Computed values

Q: What does PBEsol give for rhombohedral Mn-Co compound Mn2Co3 [R-3m]?
A: The volume of the unit cell (hexagonal axes) is 164.9 Å³ and the number of formula units Z is 3.

Task: estimate the r²SCAN result for monoclinic BeF6KSb [P21].
Answer: volume of the unit cell 315.0 Å³ and number of formula units Z 2